Calculated properties

hexagonal Co2Cu3Ti3 (space group P-62m) by SevenNet-l3i5 (machine-learned potential) (remark: doubtful: it relaxed to a cell whose proportions differ from the given one's by over 8%) → conventional cell volume (Z = 1) 108.6 Å³, volume per atom 13.57 Å³
monoclinic Cu3O8TaTi2 (space group C2/m) by DFT (r2SCAN) → conventional cell volume 355.0 Å³, number of atoms in the cell 28
delafossite AgLuO2 (space group R-3m) by DFT (r2SCAN) → conventional cell volume (hexagonal axes, Z = 3) 187.2 Å³
monoclinic Al5As5InSb (space group Cm) by DFT (r2SCAN) → conventional cell volume 594.7 Å³, number of formula units Z 2
Sc2Ni3Be14 (space group R-3m) by DFT (r2SCAN) → conventional cell volume (hexagonal axes) 565.4 Å³, number of formula units Z 3
cubic NbO6Ra2Sc (space group Fm-3m) by DFT (r2SCAN) → conventional cell volume 579.2 Å³, number of formula units Z 4
PrCo2Ga (space group Pmma) by DFT (r2SCAN) → conventional cell volume 144.2 Å³, number of atoms in the cell 8, volume per atom 18.03 Å³
rhombohedral InN5Sc3Y (space group R3m) by DFT-PBEsol → conventional cell volume (hexagonal axes, Z = 3) 362.3 Å³